Ti2CoNiSi2 in Pmc21
functional: DFT (r2SCAN)
a-axis length: 3.646 Å
lattice constant b: 6.916 Å
unit-cell parameter c: 6.122 Å
density: 5.799 g/cc
mean nearest-neighbour distance: 2.378 Å
shortest interatomic distance d_min: 2.258 Å